{"compound": "In11TiMo12O48", "space_group": "P1", "method": "r2SCAN+U", "maximum magnetic moment on an individual atom [μ_B]": 1.05, "spontaneous magnetization [T]": 0.18, "min(E_non-FM) − EFM [meV per magnetic atom]": 1}
{"compound": "zirconium titanate (ZrTiO4)", "space_group": "C2/m, monoclinic", "method": "DFT-r2SCAN", "CBM effective mass [m0]": 3.30}
{"compound": "CsVSbI6", "space_group": "P312", "method": "r2SCAN + spin-orbit coupling", "orbital magnetic moment of vanadium with spins along c [μ_B]": 0.013, "orbital magnetic moment of iodine with spins along c [μ_B]": 0.002, "m_orb(V) for M ∥ [120] [μ_B]": 0.013, "m_orb(I) for M ∥ [120] [μ_B]": 0.002}
{"compound": "Mn1 N2 Sn1", "space_group": "I-42d, tetragonal", "method": "PBEsol+DMFT", "remark": "not the ground state", "maximum dynamically screened moment of a d shell in the paramagnetic state [μ_B]": 4.725, "largest instantaneous d-shell moment m_inst [μ_B]": 4.755}
{"compound": "CaSn5Se6", "space_group": "C2/m", "method": "r2SCAN+rVV10", "stiffness coefficient c46 [GPa]": 21.1}
{"compound": "Bi1 Mg2 O6 P1", "space_group": "Pnma, orthorhombic", "system": "N dopant on an O site, site 4c at 0.26 0.25 0.31", "method": "r2SCAN with HSE06 band edges", "photoluminescence linewidth at room temperature for recombination of a conduction-band electron with the defect in charge state 0 [eV]": 0.78}
{"compound": "Ca2 Ni3 Zn2", "space_group": "C2/m, monoclinic", "method": "DFT-r2SCAN", "principal EFG component Vzz at the Ca site [×10²¹ V/m²]": 2.97, "Ca-site field-gradient asymmetry parameter": 0.30, "magnitude of e²qQ/h at the Ca site [MHz]": 2.93, "highest zero-field quadrupole resonance frequency of the Ca nuclei [MHz]": 0.622, "principal EFG component Vzz at the Zn site [×10²¹ V/m²]": -4.93, "Zn-site field-gradient asymmetry parameter": 0.83}
{"compound": "CdCl2-type manganese(II) chloride", "method": "r2SCAN+U+rVV10", "elastic shear modulus [GPa]": 13, "Young's modulus [GPa]": 34}
{"compound": "Br1 Se4 V1", "space_group": "C2/c, monoclinic", "method": "DFT-HSE06", "computed minimum direct band gap [eV]": 0.50, "computed band-gap energy (incl. SOC) [eV]": 0.49}
{"compound": "Ge1 Mn1 O2", "space_group": "Cmc2_1, orthorhombic", "system": "+2% biaxial strain in the (010) plane, other dimensions held", "method": "rev-vdW-DF2", "highest spin moment of any atom [μ_B]": 4.138, "strain energy per atom [meV atom⁻¹]": 3.156, "mean in-plane stress σ∥ (positive = tensile) [GPa]": 2.092}
{"compound": "P-4m2 AlGaAs2(001) [zincblende (100)] on I-4 ZnGa2Se4(100)", "method": "r2SCAN+rVV10", "ideal work of separation [J m⁻²]": 0.648, "minimum interfacial distance [angstrom]": 2.51, "interfacial dipole energy [eV]": -0.236}
{"compound": "Rh3Bi2Se2", "space_group": "C2/m", "method": "DFT-r2SCAN", "mean Bader atomic volume of rhodium [Å^3]": 17.4, "mean Bader atomic volume of bismuth [Å^3]": 24.5, "mean Bader atomic volume of selenium [Å^3]": 23.8}
{"compound": "In5 Mg1 Zr4", "space_group": "P4/mmm, tetragonal", "method": "DFT-PBEsol", "volume per atom [Å3/atom]": 21.4}
{"compound": "Pt1 Si2 Zr2 (110) surface", "space_group": "Immm, orthorhombic", "method": "DFT-r2SCAN", "surface energy σ [J m⁻²]": 2.04}
{"compound": "As2 S2 Se1", "space_group": "P2_1/c, monoclinic", "method": "HSE06 + spin-orbit coupling", "intrinsic Seebeck coefficient at 900 K with DOS scattering [uV/K]": -898}
{"compound": "Al1 In1 N5 Y3", "space_group": "Imm2, orthorhombic", "method": "DFT-PBEsol", "direction-averaged hole mass mh (harmonic mean) [m0]": 0.513, "highest phonon frequency at q = 0 for the cell used in the calculation [1/cm]": 630.9}
{"compound": "Pd4Au5Bi", "space_group": "C2/m", "method": "DFT-r2SCAN", "ε1 at 633 nm": -9.9, "imaginary dielectric function ε2(633 nm)": 19}
{"compound": "B2 Fe1 Ru2 Zr1", "space_group": "P-6m2, hexagonal", "method": "DFT-r2SCAN", "formation energy [eV/atom]": 0.03}
{"compound": "Sr2CuIrIn4", "space_group": "Amm2", "method": "DFT-PBEsol", "formation energy [eV/atom]": -0.37}
{"compound": "Cs1 S1 Sc1 Se1", "space_group": "R3m, rhombohedral", "method": "DFT-HSE06", "elastic constant C33 [GPa]": 97.20, "elastic constant C44 [GPa]": 26.55, "Poisson's ratio from the Hill-averaged bulk and shear moduli": 0.244, "longitudinal sound velocity vl (polycrystalline) [km/s]": 4.353, "aggregate shear-wave velocity VS [km/s]": 2.533, "θD^el [K]": 277.2}
{"compound": "Al2 S1 Se3 Tl2", "space_group": "P3m1, trigonal", "system": "-1% biaxial strain in the (0001) plane", "method": "HISS", "computed VBM–CBM gap [eV]": 0.36}
{"compound": "Nd2Be2SiO7", "space_group": "P-421m", "system": "at 600 K", "method": "DFT-r2SCAN", "frequency ω at which the normalized cumulative κL of 100 nm grains reaches 50% [1/cm]": 77, "frequency ω at which the normalized cumulative κL of 100 nm grains reaches 90% [1/cm]": 336}
{"compound": "Cu3 S3 Se1 V1", "space_group": "R3m, rhombohedral", "system": "holes", "method": "HSE06 + spin-orbit coupling", "Seebeck coefficient at room temperature and a carrier concentration of 1e+18 cm⁻³ [uV/K]": 501, "Seebeck coefficient at room temperature and a carrier concentration of 1e+19 cm⁻³ [uV/K]": 312, "Seebeck coefficient at room temperature and a carrier concentration of 1e+20 cm⁻³ [uV/K]": 166, "Seebeck coefficient at room temperature and a carrier concentration of 1e+21 cm⁻³ [uV/K]": 69}
{"compound": "Al2 La2 Sc1", "space_group": "P4/mbm, tetragonal", "method": "DFT-r2SCAN", "average QTAIM charge of La [e]": 1.10, "average QTAIM charge of Sc [e]": 0.84, "average QTAIM charge of Al [e]": -1.52}
{"compound": "As1 Ba2 Pd2", "space_group": "C2/m, monoclinic", "method": "r2SCAN+rVV10", "principal EFG component Vzz at the As site [×10²¹ V/m²]": -11.2, "As-site field-gradient asymmetry parameter": 0.15, "magnitude of e²qQ/h at the As site [MHz]": 84.5, "highest zero-field quadrupole resonance frequency of the As nuclei [MHz]": 42.4}
{"compound": "As1 Cl5 Tl2", "space_group": "I4mm, tetragonal", "method": "r2SCAN+rVV10", "mean Bader atomic volume of thallium [Å^3]": 30.4, "mean Bader atomic volume of arsenic [Å^3]": 17.2, "mean Bader atomic volume of chlorine [Å^3]": 28.5}
{"compound": "Al3 Ga4 Mg1 Sr2", "space_group": "P-4m2, tetragonal", "method": "DFT-r2SCAN", "principal EFG component Vzz at the Sr site [×10²¹ V/m²]": 2.07, "Sr-site field-gradient asymmetry parameter": 0.76, "magnitude of e²qQ/h at the Sr site [MHz]": 15.3, "highest zero-field quadrupole resonance frequency of the Sr nuclei [MHz]": 2.42, "principal EFG component Vzz at the Mg site [×10²¹ V/m²]": -0.95, "Mg-site field-gradient asymmetry parameter": 0.00}
{"compound": "N8 Si1 Ti7", "space_group": "Fm-3m, cubic", "method": "DFT-r2SCAN", "volume per atom [Å3/atom]": 9.3}
{"compound": "Cu2 K1 P2 Sc1", "space_group": "P-3m1, trigonal", "method": "DFT-r2SCAN", "electronic DOS at the Fermi energy [per eV per atom]": 0.19}
{"compound": "V4CoIr4", "space_group": "I4/mmm", "method": "DFT-r2SCAN", "mean Bader atomic volume of vanadium [Å^3]": 10.2, "mean Bader atomic volume of cobalt [Å^3]": 10.3, "mean Bader atomic volume of iridium [Å^3]": 17.2}
{"compound": "TlSbO3", "space_group": "P-31c", "method": "r2SCAN+rVV10", "calculated density [g/cm^3]": 7.21, "energy above the convex hull of competing phases [meV atom⁻¹]": -82, "cohesive energy [eV/atom]": 4.17}
{"compound": "substitutional Bi on the Si site at the ScSi(010)/Si(001) interface", "system": "0.42×10¹⁴ per cm²", "method": "DFT-r2SCAN", "remark": "the Fermi level reaches a band edge; an idealized interface; this method failed its lab check", "n-SBH shift relative to the undoped interface [eV]": 0.00}